Simulation summary

| compound | space group | method | remark | result |
|---|---|---|---|---|
| LiS | No. 187 | DFT-LDA | - | volume of the conventional unit cell (4 atoms) 63.58 Å³; volume per atom 15.89 Å³ |
| PdCu2Ag | P4/mmm | PET-OMat-S (machine-learned potential) | - | volume of the conventional unit cell (4 atoms) 56.67 Å³; volume per atom 14.17 Å³ |
| Mo4CuAl3 | No. 156 | EAM (force field) | - | volume of the conventional unit cell 133.2 Å³; number of formula units Z 1; volume per atom 16.65 Å³ |
| NiAu2O4 | No. 88 | MACE-MPA-0 (machine-learned potential) | doubtful: it relaxed to a cell whose proportions differ from the given one's by over 8% | volume of the conventional unit cell (28 atoms) 341.9 Å³; volume per atom 12.21 Å³ |